Computed values

| Crystal | Space group | Theory | Remark | Result |
|---|---|---|---|---|
| Mg8Pd2Ag | C2/m | r²SCAN | - | single-crystal elastic constant C11 98.5 GPa; single-crystal elastic constant C12 35.8 GPa; single-crystal elastic constant C13 25.8 GPa; single-crystal elastic constant C22 105 GPa; single-crystal elastic constant C23 39.0 GPa; single-crystal elastic constant C33 126 GPa |
| Na3USb3Se8 | R-3m | r2SCAN+rVV10 | - | cohesive energy 3.50 eV atom⁻¹; theoretical density 5.32 g cm⁻³; DFT+SOC formation energy -0.866 eV atom⁻¹ |
| LaRhAs | I41md | r²SCAN | - | ħω_max 30 meV |
| BaAuGa2Ge | I-4m2 | r²SCAN | - | unscreened free-electron (Drude) plasma energy 3.62 eV; lowest principal unscreened plasma frequency 2.53 eV; lowest plasmon energy 11.78 eV; Q_LSP (−ε′/ε″) at 633 nm 0.19; solar absorptance of an opaque sample 37 %; visible transmittance T_vis at a film thickness of 10 nm 23 % |
| Co3Tc in contact with amorphous silica | - | r²SCAN | a learned potential made the glass | effective workfunction Φ_eff 4.218 eV; work function Φ of the detached electrode 4.415 eV; W_sep (unrelaxed) 0.824 J/m² |
| PaHTeSe | R3m | r2SCAN+rVV10 | - | E_above_hull 0.0 meV atom⁻¹; cohesive energy 4.71 eV atom⁻¹; theoretical density 7.75 g cm⁻³; DFT+SOC formation energy -1.138 eV atom⁻¹ |
| CaPbGe2O6 | Fm-3m | GGA-PBEsol | - | modulus of rigidity (Hill average) 119.4 GPa; Young's modulus (Voigt–Reuss–Hill average) 295.0 GPa; elastic stiffness coefficient c11 310.8 GPa; elastic stiffness coefficient c12 123.8 GPa; elastic stiffness coefficient c44 140.6 GPa; Poisson's ratio ν_H in the Hill approximation 0.236 |
| K2CdNp3O12 | P-1 | r2SCAN+U | - | nearest-neighbour bond length d(Np–O) 1.86 Å; nearest-neighbour bond length d(Cd–O) 2.23 Å; nearest-neighbour bond length d(K–O) 2.81 Å |